First-principles data

Within DFT (r2SCAN), La3Ni2Si3 (Cmcm) is found to have a D(EF) of 0.53 per eV per atom.
Within DFT (r2SCAN), C3Cr4Ge3Zr2 (C2/c) is found to have an average Zr Bader charge of 1.74 e, an average Cr Bader charge of 1.03 e, an average Ge Bader charge of -0.80 e and an average C Bader charge of -1.73 e.
Within r2SCAN+rVV10, Gd2I2Sn (P-3m1) is found to have a mean vibrational frequency of 93 cm-1, a Debye temp. (from avg. phonon frequency) of 178 K, a maximum phonon gap of 0 cm-1, a ZPE of 17.3 meV atom⁻¹ and a specific heat capacity at constant volume cV (T = 298 K) of 0.178 J g⁻¹ K⁻¹.
B4MoNbW2 (Amm2) was studied in DFT (r2SCAN), where its ωp equals 5.33 eV, its rms Fermi velocity ⟨v_F²⟩^(1/2) equals 5.88 ×10⁵ m/s, its ρλ equals 11.0 ×10⁻¹⁶ Ω m², its minimum plasma energy ħω_p equals 5.28 eV, its maximum plasma energy ħω_p equals 5.41 eV and its product of bulk resistivity and mean free path (ρ0λ) along the optimal axis equals 10.7 ×10⁻¹⁶ Ω m².
Within DFT (r2SCAN), Ca2CuPt3Si4 (P-4m2) is found to have a N(EF) with SOC of 0.39 per eV per atom and an E_coh (SOC) of 5.08 eV per atom.
Within DFT (r2SCAN), FMoO4Tb (P21/c) is found to have a static relative permittivity of 9.8.
Within hybrid DFT (HSE06), AlPd2 (I4/mmm) is found to have a DOS near EF (about ±0.2 eV) of 0.242 states/eV per atom.
Within r2SCAN+rVV10, C6H16Cl2N2Pd (Cc) is found to have a Pugh ratio (K/G) of 2.08, a longitudinal wave velocity of 3.43 km s⁻¹, a transverse sound velocity of 1.86 km s⁻¹, a Debye sound velocity vD of 2.07 km s⁻¹, a characteristic Debye temperature Θ of 294 K and a κph,min of 0.90 W m⁻¹ K⁻¹.